Simulation summary

Calculations on orthorhombic K2PtC4N4 (space group Pccn) with HSE06 yield a calculated direct band gap of 3.19 eV, a calculated SOC-corrected band gap of 3.01 eV and a calculated SOC-corrected minimum direct gap of 3.01 eV.
With r²SCAN with HSE06's shift, we obtain for Ge19Sb22Te59 glass (remark: a learned potential made the glass) an index of refraction at 1550 nm of 5.019.